Computed values

r²SCAN predicts that AlSnF5 (space group P4) has a cell volume (7 atoms) of 98.35 Å³ and a volume per atom of 14.05 Å³.
r²SCANh predicts that NaCl-type SnS (remark: doubtful: the cell's symmetry or starting geometry may have kept it from a lower structure) has a unit cell volume (8 atoms) of 194.6 Å³.
HSE gives Cu2Al3 (space group P-3m1, trigonal) a conventional cell volume of 73.92 Å³ and a number of atoms in the cell of 5.
r²SCAN+D3(BJ)-ATM gives Ba2Zn2O2SeTe (space group P3m1, trigonal) a unit cell volume of 193.1 Å³ and a number of atoms in the cell of 8.
GGA-PBE predicts that In (space group I4/mmm, tetragonal) has a unit cell volume of 54.72 Å³ and a number of atoms in the cell of 2.
rVV10 predicts that Bi2Ge3O9 (space group P63/m) has a conventional cell volume (Z = 2) of 432.0 Å³.
SCAN+rVV10 predicts that InAl3Sb3As (space group R3m, rhombohedral) has a unit cell volume (hexagonal axes) of 689.5 Å³ and a number of formula units Z of 3.
r²SCAN predicts that Fe2CrCSn (space group P4/mmm, tetragonal) has a unit cell volume of 61.80 Å³ and a number of atoms in the cell of 5.
SevenNet-0 (machine-learned potential) predicts that Ti4Co3Ni (space group Amm2, orthorhombic) has a volume of the unit cell of 214.6 Å³ and a number of formula units Z of 2.
r²SCAN predicts that Ta8Pd (space group I4/mmm, tetragonal) has a unit-cell volume of 317.4 Å³, a number of atoms in the cell of 18 and a volume per atom of 17.63 Å³.
PET-OMAD-S (machine-learned potential) predicts that chalcopyrite CuInSe2 has a unit cell volume (Z = 4) of 385.5 Å³.
DFT-LDA predicts that filled skutterudite CeFe4P12 (space group Im-3, cubic) has a unit cell volume (Z = 2) of 451.1 Å³ and a volume per atom of 13.27 Å³.
r²SCAN gives MnFeCo20Cu2 (space group Amm2, orthorhombic) (remark: doubtful) a cell volume V of 525.8 Å³ and a number of formula units Z of 2.
r²SCAN+rVV10 predicts that AgO2 (space group P-3m1, trigonal) has a unit cell volume (3 atoms) of 33.99 Å³.
rev-vdW-DF2 gives W4Te7Se (space group Cm, monoclinic) a unit-cell volume (24 atoms) of 597.3 Å³.
rev-vdW-DF2 gives CrB-type NiB a cell volume (Z = 4) of 64.16 Å³.
GFN1-xTB (tight binding) predicts that Al4PAs3 (space group Pc) has a volume of the conventional unit cell of 344.6 Å³ and a number of formula units Z of 2.
r²SCAN+rVV10 gives Cd2P2Se6 (space group R-3, rhombohedral) a volume of the conventional unit cell (hexagonal axes) of 744.3 Å³ and a number of formula units Z of 3.
DFT-LDA predicts that CdSc2Se4 (space group P-42m) has a cell volume V of 189.5 Å³ and a number of formula units Z of 1.
r²SCAN predicts that Na2Li2OsO6 (space group P-31m) has a cell volume V (11 atoms) of 116.5 Å³.
r²SCAN+U predicts that Ba4Mn4SiO3(PO4)(P2O7)3 (space group P1, triclinic) has a unit-cell volume of 581.7 Å³ and a number of formula units Z of 1.
GGA-PBE predicts that Li3CuO2(O2)2 (space group C2/m, monoclinic) has a unit cell volume (Z = 2) of 191.6 Å³ and a volume per atom of 9.580 Å³.
GAM gives PInO3 (space group Pnma, orthorhombic) a unit cell volume (Z = 4) of 259.3 Å³.
r²SCAN predicts that YAu2Si2 (space group I4/mmm, tetragonal) has a unit cell volume (Z = 2) of 183.6 Å³.